DFT results

crystal; space group; system; functional; result
Rh4CoNiAl6; C2/m; -; PBEsol; "D(E) averaged from about 0.4 eV below to about 0.4 eV above EF 0.449 states/eV per atom; Hill-averaged shear modulus GH 76.63 GPa; aggregate Young's modulus Y (VRH) 203.9 GPa; VRH Poisson's ratio 0.331; longitudinal acoustic velocity (polycrystalline average) 6.330 km s⁻¹; polycrystalline transverse sound velocity 3.184 km s⁻¹"
CaHfZr2N4; Imma; -; r2SCAN; "reflectivity at 450 nm 11 %; reflectivity at 550 nm 39 %; reflectivity at 633 nm 73 %; reflectivity at 650 nm 75 %"
Y2Co2Ge2C; C2/m; -; r2SCAN; "main component Vzz of the EFG tensor at Y -2.46 ×10²¹ V/m²; asymmetry parameter of the electric field gradient at Y 0.47; main component Vzz of the EFG tensor at Co 3.68 ×10²¹ V/m²; asymmetry parameter of the electric field gradient at Co 0.33; size of the Co NMR quadrupolar coupling CQ 37.4 MHz; highest zero-field quadrupole resonance frequency of the Co nuclei 7.93 MHz"
hexagonal La2O3; P-3m1; Co on La's site; HSE06; emission FWHM at room temperature for electron capture in charge state 0 0.74 eV
Y2MnCrO6; P21/c; -; r2SCAN+U; "main component Vzz of the EFG tensor at Cr -4.25 ×10²¹ V/m²; asymmetry parameter of the electric field gradient at Cr 0.36; size of the Cr NMR quadrupolar coupling CQ 15.4 MHz; highest zero-field quadrupole resonance frequency of the Cr nuclei 7.87 MHz"
V8Fe; I4/mmm; -; r2SCAN; "C_abs/V of a small sphere in water (400–700 nm) 11 μm²/μm³; C_abs/V of a small sphere in water (700–1350 nm) 4.4 μm²/μm³"
wurtzite InP; P63mc; -; vdW-DF-cx; lowest zone-centre optic mode frequency (negative when imaginary) 43.19 cm⁻¹
Sc5Pt6Al; Immm; -; r2SCAN; "interband imaginary permittivity ε″ at 3 eV 4.5; interband imaginary permittivity ε″ at 5 eV 16"
LiLuOSe; P4/nmm; -; HSE06; "theoretical direct gap Eg^dir 3.46 eV; theoretical Eg (with SOC) 3.30 eV"
NbRuGa; P63/mmc; 99Ru Mössbauer effect; r2SCAN; "isomer shift at Ru nuclei with respect to a metallic Ru absorber -0.32 mm/s; Ru quadrupole coupling constant 0.28 mm/s; main component Vzz of the EFG tensor at Ru 3.66 ×10²¹ V/m²; asymmetry parameter of the electric field gradient at Ru 0.00"
Sc3Zr3NiTe2; P-62m; -; r2SCAN; DOS at the Fermi level 0.80 per eV per atom
half-Heusler GdNiBi; -; -; r2SCAN; largest local spin moment inside an integration sphere 7.06 μ_B